Computed values

Within r²SCAN, CaSnWO6 (No. 163) (calculated at 300 K) is found to have a 50% thermal conductivity accumulation frequency at 100 nm grain size of 67 cm^-1 and a 90% thermal conductivity accumulation frequency at 100 nm grain size of 212 cm^-1. spinel Hf3N4 (calculated at 600 K) was studied in r²SCAN, where its 50% thermal conductivity accumulation frequency at 100 nm grain size equals 84 cm^-1 and its 90% thermal conductivity accumulation frequency at 100 nm grain size equals 302 cm^-1. Within r²SCAN, KNaEuNbO5 (No. 129) (calculated at 300 K) is found to have a 50% thermal conductivity accumulation frequency at 100 nm grain size of 63 cm^-1 and a 90% thermal conductivity accumulation frequency at 100 nm grain size of 344 cm^-1. (H3O)2KAlF6 (No. 205) (calculated at 300 K) was studied in r²SCAN, where its 50% thermal conductivity accumulation frequency at 100 nm grain size equals 46 cm^-1 and its 90% thermal conductivity accumulation frequency at 100 nm grain size equals 223 cm^-1. Within r²SCAN, Dy2Zn(SO4)2(TeO3)2 (No. 2) (calculated at 300 K) is found to have a 50% thermal conductivity accumulation frequency at 100 nm grain size of 48 cm^-1. BaDy2PdO5 (P4/mbm) (at 300 K) was studied in r²SCAN, where its 50% thermal conductivity accumulation frequency at 100 nm grain size equals 81 cm^-1 and its 90% thermal conductivity accumulation frequency at 100 nm grain size equals 338 cm^-1. Within r²SCAN, ZrNiGe half-Heusler (calculated at 600 K) is found to have a 50% thermal conductivity accumulation frequency at 100 nm grain size of 131 cm^-1 and a 90% thermal conductivity accumulation frequency at 100 nm grain size of 207 cm^-1. Ra3In2O5Cl2 (No. 139) (calculated at 300 K) was studied in r²SCAN, where its 50% thermal conductivity accumulation frequency at 100 nm grain size equals 58 cm^-1 and its 90% thermal conductivity accumulation frequency at 100 nm grain size equals 334 cm^-1.